Calculated properties

r²SCAN+U run on NpY2Rb2O6 (C2/m) finished: unit cell volume = 417.1 Å³, number of formula units Z = 2, volume per atom = 18.96 Å³
DFT-r2SCAN run on LaLiS2 (P2_12_12_1) finished: unit cell volume = 390.7 Å³, number of atoms in the cell = 16
MACE-MPA-0 (a learned potential that was trained on PBE), at its own relaxed structure and not DFT's run on Au3Tm (Pmmn) finished: cell volume V (Z = 2) = 157.4 Å³
PET-MAD-S 1.6 (machine-learned potential) run on B2 AgLa finished: cell volume V = 54.69 Å³, number of atoms in the cell = 2